First-principles data

When orthorhombic Hf3AlN(010)/cubic C(111), lattice match 2 is calculated with r²SCAN+rVV10 with HSE06 band edges (remark: this method failed a lab check: a barrier's change between two metals on one substrate), the n-SBH is 4.17 eV and the p-SBH is 1.13 eV. We ran GGA-PBEsol on Sc3TiO (space group Pm-3m) (remark: not the ground state; doubtful: differences from other cells or methods may come from unequal k-meshes, smearings or other settings) and found that its highest spin magnetic moment among all atomic sites is 1.060 μB.